Calculations on Na2TiSe3 (P21/m) with r²SCAN yield an E_above_hull of 0.0 meV/atom, a cohesive energy of 3.75 eV per atom and a crystal density of 4.07 g/cc. With r²SCAN, we obtain for Sr10Al2ClF25 (Fd-3m) a shear modulus of elasticity of 37.1 GPa, an elastic modulus (E) of 95.7 GPa, a Poisson coefficient of 0.29, a crystal density of 4.35 g/cc, a bulk modulus B of 75.1 GPa and a universal anisotropy factor AU of 0.00. With r2SCAN+rVV10, we obtain for Na2AuBi (Cmcm) an average on-site force constant of Na of 26 N/m, an average on-site force constant of Au of 71 N/m and an average on-site force constant of Bi of 92 N/m. With r2SCAN+U, we obtain for MgMnTeO6 (P-31c) a ⟨V_Bader⟩(Mg) of 5.1 Å³, a ⟨V_Bader⟩(Mn) of 6.6 Å³, a ⟨V_Bader⟩(Te) of 8.4 Å³ and a ⟨V_Bader⟩(O) of 12.8 Å³. Calculations on Sc3BiTe2 (Immm) with PBEsol yield an E_form of -1.03 eV per atom. Calculations on Ca2Au8Sn (C2/m) with r²SCAN yield a shortest Au–Au distance of 2.75 Å, a nearest-neighbour Au–Sn distance of 2.84 Å and a nearest-neighbour Ca–Au distance of 3.03 Å. With r²SCAN, we obtain for Co5Ru (Amm2) an E_form of 0.12 eV per atom. Calculations on PbHgSSe (R-3m) with AM05 yield a density of states within about 0.2 eV of the Fermi energy of 0.096 states/eV per atom.